DFT results

Within r2SCAN+rVV10, K2Te3 (space group #62) is found to have a magnetization M of 0.0 μB per atom.
VWFe (space group P4/nmm) was studied in r²SCAN, where its unscreened free-carrier plasma energy ħω_p equals 4.97 eV, its minimum unscreened plasma energy over polarizations equals 4.47 eV, its lowest-energy plasmon equals 15.85 eV, its solar absorptance of an opaque sample equals 40 %, its light transmittance τ_v of a 10 nm layer equals 14 % and its width of the hyperbolic frequency range equals 0.00 eV.
TaPd3Au2 (space group #65) was studied in r²SCAN, where its ratio of absorption cross-section to particle volume for a small sphere suspended in water at wavelengths of 400 to 700 nm equals 9.5 μm²/μm³ and its ratio of absorption cross-section to particle volume for a small sphere suspended in water at wavelengths of 700 to 1350 nm equals 3.0 μm²/μm³.
MgLa2Zn3 (space group P4/mmm) (+3% shear strain between [110] and [001]) was studied in HSE06, where its computed bandgap energy equals 0.0 eV.
Na3Cr2PaSe6 (space group #12) was studied in r²SCAN, where its worst-axis resistivity scaling figure of merit ρ_0 × λ equals 699 ×10⁻¹⁶ Ω m² and its degree of spin polarization of the current equals 100 %.
Within r²SCAN, RbZn(SO4)Cl (space group #14) is found to have a bulk modulus K of 20 GPa.
Within r2SCAN+rVV10, La2FeRhTe6 (space group #11) is found to have a ρ_calc of 7.34 g cm⁻³, an energy above the lowest-energy combination of other phases of 82 meV/atom, an atomization energy per atom of 4.47 eV atom⁻¹ and a DOS at the Fermi level of 0.32 per eV per atom.
Within r2SCAN+rVV10, Cs3NbCl7 (space group #127) is found to have a hull distance of 37 meV/atom, an atomization energy per atom of 3.73 eV atom⁻¹ and a ρ_calc of 3.42 g cm⁻³.
LaIr2Sn2 (space group #11) was studied in r²SCAN, where its electronic density of states N(E_F) with SO coupling equals 0.64 per eV per atom.
Within HSE06, Ca2FeTeO6 (space group #2) is found to have a computed min. direct gap of 2.29 eV and a computed band gap including spin-orbit coupling of 2.30 eV.
HoPdAl (space group Pnma) was studied in r²SCAN, where its ρ_calc equals 8.51 g cm⁻³, its energy above the lowest-energy combination of other phases equals -50 meV/atom and its DOS at the Fermi level equals 0.41 per eV per atom.
Within r²SCAN, Mg2Rh4GaGe (space group P4/mmm) is found to have an absorptive part of the interband relative permittivity at 3 eV of 12 and an absorptive part of the interband relative permittivity at 5 eV of 5.4.
MnCo2Ga3 (space group P4/mmm) was studied in r2SCAN+DMFT at 600 K with a fixed double counting, paramagnetic, where its DMFT-calculated electronic gap of the paramagnet equals 0.0 eV, its largest DMFT instantaneous local moment m_inst along the spin quantisation axis equals 3.11 Bohr magnetons and its DMFT persistent local moment equals 2.72 Bohr magnetons.
Within HISS, Ta2NbRu4Co5 (space group #6) is found to have an electronic density of states near the Fermi level (within about 0.4 eV) of 0.564 states/eV per atom.
Within r²SCAN, MgIr2Al (space group #225) is found to have an Ir-5d N(E_F) per eV per Ir atom of 0.27 and an Al-3p N(E_F) per eV per Al atom of 0.18.
Within r²SCAN, Si3PON5 (space group #4) is found to have a heat of formation of -1.3 eV atom⁻¹.
Within AMSET without the carriers' screening of phonons (r2SCAN's bands fitted to HSE06's, with spin-orbit coupling), HgZnSe2 (space group #33) (temperature: 900, bands: hse06, carriers: electrons, doping: 19) is found to have an AMSET thermopower at n = 10¹⁹ cm⁻³ and T = 900 K of -153 μV K⁻¹, a peak n-type thermoelectric power factor S²σ at 900 K from AMSET of 3.9 μW/(cm K²), a maximum n-type power factor along the best axis at 900 K (AMSET) of 4.3 μW/(cm K²), a ratio of the maximum n-type power factor along the best axis to the worst-axis power factor at the same carrier concentration (AMSET, 900 K) of 1.2 and a peak n-type ZT at 900 K with an assumed lattice thermal conductivity of 0.28.
Within PBEsol, LaPt2Al2 (space group #129) is found to have a mean atomic volume of 19 A^3/atom.
V13Cr3 (space group #38) was studied in r²SCAN, where its electron occupation of the 3d subshell per vanadium atom equals 4.0, its occupied V 3d band centre relative to E_F equals -1.43 eV, its electron occupation of the 3d subshell per chromium atom equals 5.2 and its occupied Cr 3d band centre relative to E_F equals -1.80 eV.
Within r²SCAN, LiTlZnF4 (space group P21/m) is found to have a hull distance of 110 meV/atom, an atomization energy per atom of 3.71 eV atom⁻¹, a ρ_calc of 5.70 g cm⁻³ and a SOC-corrected formation energy of -2.445 eV atom⁻¹.
WZ AlAs was studied in PBEsol, where its bulk modulus K equals 72 GPa. In the lab, AlAs (F-43m) shows a bulk modulus of 77.2 GPa.
Within HSE06+BSE, SrBi2SnO6 (space group #146) (-2.4% biaxial strain in the (10-10) plane) is found to have a binding energy E_b of the lowest-energy direct exciton of 0.451 eV and a refractive index n at 589 nm with electron-hole interaction of 2.254.
Within r²SCAN, Mg5Ag6Ge (space group #71) is found to have a d_NN(Ag–Ge) of 2.84 Å and a d_NN(Mg–Ag) of 2.84 Å.
A neutral O interstitial in Ba2CuTeO6 (space group I4/mmm) (30-atom cell) was studied in HSE06, where its electronic density of states near the Fermi level (within about 0.4 eV) equals 0.000 states/eV per atom, its net spin magnetization integrated over the cell equals 3 Bohr magnetons and its largest atomic spin magnetic moment equals 0.803 Bohr magnetons.
the (001) ScNbSi surface (space group #129) was studied in r²SCAN, where its WF equals 2.7 eV.
Hf5Ga2Bi (space group #140) was studied in r²SCAN, where its computed bandgap energy equals 0.0 eV.
Within HSE06, a chalcopyrite CuInTe2(110)/cubic GaSb(110) junction is found to have a VBO (CuInTe2 − GaSb) of -0.33 eV.
In6GaAsP2Sb4 (space group Cm) was studied in r²SCAN, where its mean atomic volume equals 30 A^3/atom.
SnBi (space group #12) was studied in r2SCAN+rVV10, where its electronic density of states N(E_F) with SO coupling equals 0.48 per eV per atom.
Within r²SCAN, LiAgSb2Se4 (space group #10) is found to have a valence-band separation E_v1 − E_v2 of 0.68 eV.
The point defect Pr(Ca) in aragonite (CaCO3) was studied in r2SCAN with HSE06 band edges (remark: further charges may be stable; 4f levels left out), where its transition level (+/-) above E_v equals 4.28 eV and its transition level (+/-) below E_c equals 1.93 eV.
Within r²SCAN, Sc3CuO (space group #63) is found to have a ħΩ_p of 2.4 eV, an rms electron speed at E_F of 0.19 ×10⁶ m/s, an ω_log of 20 meV, an α²F(ω)/ω-weighted RMS phonon energy of 24 meV, an electron-phonon coupling constant λ times mean square phonon energy of 300 meV² and a phonon energy ħω where cumulative λ(ω) reaches λ/2 of 21 meV.